Computed values

Task: estimate the HSE06 result for Co2O5Sr2(010) (Cc, monoclinic) (terminated by 2 O, with O beneath, from the bulk band edges).
Answer: CBM depth below vacuum 3.6 eV

Task: estimate the HSE06 result for NiO8P2Sr2(010) (P2_1/c, monoclinic) (Sr-terminated, with O beneath, from the bulk band edges).
Answer: CBM depth below vacuum 1.0 eV

Q: What does mBEEF give for Ag2GeS4Sr(001) (I222, orthorhombic) (t_film = 7.6 Å)?
A: The CBM depth below vacuum is 3.7 eV.

Task: estimate the HSE06+D3 result for an ultrathin sheet of Ga4S2SeTe (Pm, monoclinic) (1-layer slab) (remark: doubtful).
Answer: CBM depth below vacuum 3.5 eV

Task: estimate the HSE06 result for CrH16C8O2Br2(001) (P-1, triclinic) (terminated by half a layer of H, with half a layer of H and C beneath, from the bulk band edges).
Answer: CBM depth below vacuum 0.6 eV

Q: What does HSE06 give for the (101) surface of Zn2SnGeP4 (I-4) (ending in Zn over P, from the bulk band edges)?
A: The CBM depth below vacuum is 3.5 eV.

Q: What does HSE06 give for MgNiO2(210) (P4/mmm, tetragonal) (MgO-terminated, with NiO beneath, from the bulk band edges)?
A: The CBM depth below vacuum is 0.9 eV.

Q: What does SOGGA give for SSe2Te2Zn5(010) (Cm, monoclinic) (t_film = 4.1 Å)?
A: The CBM depth below vacuum is 3.1 eV.